r²SCAN predicts that Li2NiPdH6 (space group Fm-3m) has a density of states at the Fermi energy of 0.12 per eV per atom.